Calculated properties

When Ca4InBi (P4mm) is calculated with PET-MAD-S 1.6 (machine-learned potential), the unit cell volume (Z = 1) is 201.9 Å³.

When SiGe5N8 (Pm) is calculated with GGA-PBE, the unit cell volume is 174.7 Å³ and the number of formula units Z is 1.

We ran r2SCAN+rVV10 on Cs2BaTlSb2 (Pmc2_1) and found that its unit cell volume is 488.0 Å³ and its number of atoms in the cell is 12.

When ordered AgIn0.5Ga0.5Te2 (Ama2) is calculated with SevenNet-l3i5 (machine-learned potential), the unit cell volume is 1082 Å³, the number of atoms in the cell is 32 and the volume per atom is 33.81 Å³.

When CsCl (F-43m) is calculated with MS2, the unit cell volume is 466.7 Å³, the number of formula units Z is 4 and the volume per atom is 58.34 Å³.

We ran GGA-PBE on CuB6S3 (R-3) and found that its unit cell volume (hexagonal axes) is 732.0 Å³ and its number of formula units Z is 6.

When Ta3Au2 (I4/mmm) is calculated with HSE12, the unit cell volume is 175.1 Å³ and the number of formula units Z is 2.

We ran GGA-PBEsol on Pd4Au3 (Immm) and found that its unit cell volume (Z = 2) is 217.7 Å³ and its volume per atom is 15.55 Å³.

When MnP-type PdSi is calculated with LDA, the unit cell volume is 114.2 Å³ and the number of atoms in the cell is 8.

We ran GGA-PBEsol on La3As2P (P-3m1) and found that its unit cell volume (6 atoms) is 167.4 Å³.

When Ca3Hf2Ge (P21/m) is calculated with r²SCAN, the unit cell volume (72 atoms) is 2173 Å³.

When Ba2MnSiO6 (C2/c) is calculated with r2SCAN+U, the unit cell volume (Z = 4) is 575.6 Å³.